Calculated properties

Q: What does r2SCAN+DMFT at 600 K, paramagnetic give for copper(II) metasilicate (No. 2)?
A: The largest instantaneous local moment along one axis by DMFT is 0.95 μB and the paramagnet's largest lasting local moment along one axis by DMFT is 0.90 μB.

Task: estimate the PBEsol+DMFT at 600 K, paramagnetic result for SrFe2(P2O7)2 (No. 2).
Answer: largest instantaneous local moment along one axis by DMFT 4.76 μB, paramagnet's largest lasting local moment along one axis by DMFT 4.70 μB and gap of the paramagnet by DMFT 4.7 eV